First-principles data

compound & space group & theory & result \\
\hline
Rb2HfBr4I2 & #12 & PET-OMat-S (machine-learned potential) & lowest zone-center optical phonon frequency (negative if imaginary) 17.29 cm-1 \\
BaZn4Sn3 & #123 & r2SCAN & real part ε_1 of the complex permittivity for 633 nm light -0.27; imaginary dielectric function ε_2(633 nm) 20 \\
Ho6PuO12 & #148 & r2SCAN & atomic volume 13.7 Å^3/atom \\
AgAlSe2(101)/PbSe(100) heterointerface & - & r2SCAN+rVV10 with HSE06 band edges & E_v(AgAlSe2) - E_v(PbSe) -0.51 eV \\